Computed values

Q: What does PET-OMAD-S (machine-learned potential) give for tetragonal AgIr3 (P4/mmm, tetragonal)?
A: The volume is 14.7 Å³ per atom.